1. BeSe(110)/InGaZnO$_4$(11-20) junction: r2SCAN+rVV10 W$_{sep}$ 1.31 J m⁻², minimum distance across the interface d$_{min}$ 1.51 Å, dipole potential step across the interface 1.56 eV
2. CoAl(110) on Al-ended Ta2AlC(0001) (211 MAX structure): r2SCAN+rVV10 W$_{sep}$ 3.81 J m⁻², min(W$_{sep}$, 2γ_metal) 3.81 J m⁻², equilibrium wetting angle θ$_{eq}$ 64.8 degrees, interfacial distance 2.09 Å
3. SrO(100)/Ba$_3$SiO$_5$(001) junction: r2SCAN+rVV10 W$_{sep}$ 0.586 J m⁻², minimum distance across the interface d$_{min}$ 2.42 Å, dipole potential step across the interface 0.567 eV
4. AlInN$_2$(010) [wurtzite (10-10)]/MgI$_2$(0001) junction: r2SCAN+rVV10 W$_{sep}$ 0.330 J m⁻², minimum distance across the interface d$_{min}$ 3.35 Å, dipole potential step across the interface 0.656 eV
5. TaO$_2$(100)/AlGa$_3$N$_4$(010) [wurtzite (11-20)] junction: r2SCAN+rVV10 (remark: this method failed a lab check: work of separation) W$_{sep}$ 2.61 J m⁻²
6. La$_2$SiO$_5$(10-1)/KF(100) junction: r2SCAN+rVV10 W$_{sep}$ 0.44 J m⁻², minimum distance across the interface d$_{min}$ 2.43 Å, dipole potential step across the interface 2.21 eV
7. Ca$_4$P$_2$O(101)/Mg$_2$Sn(111) junction: r2SCAN+rVV10 W$_{sep}$ 1.09 J m⁻², minimum distance across the interface d$_{min}$ 2.38 Å, dipole potential step across the interface -1.23 eV
8. MgF$_2$(101)/SrN$_2$O$_6$(111) junction, lattice match 2: r2SCAN+rVV10 W$_{sep}$ 0.589 J m⁻², minimum distance across the interface d$_{min}$ 2.02 Å, dipole potential step across the interface -1.00 eV
9. TiAlN$_2$(001) [rock salt (100)]/MgO(100) junction, lattice match 2: r2SCAN+rVV10 (remark: this method failed a lab check: work of separation) W$_{sep}$ 0.649 J m⁻²
10. LaP(100)/AgAlSe$_2$(101) junction: r2SCAN+rVV10 W$_{sep}$ 0.949 J m⁻², minimum distance across the interface d$_{min}$ 2.40 Å, dipole potential step across the interface -1.50 eV
11. Ir$_2$P(100)/TiSi$_2$(111) (Fddd) junction: r2SCAN+rVV10 W$_{sep}$ 5.03 J m⁻², minimum distance across the interface d$_{min}$ 2.22 Å, Φ(Ir$_2$P) − Φ(TiSi$_2$) 0.80 eV
12. PbSe(100)/orthorhombic BaTiO$_3$(100) junction: r2SCAN+rVV10 W$_{sep}$ 0.60 J m⁻², minimum distance across the interface d$_{min}$ 2.56 Å, dipole potential step across the interface -0.12 eV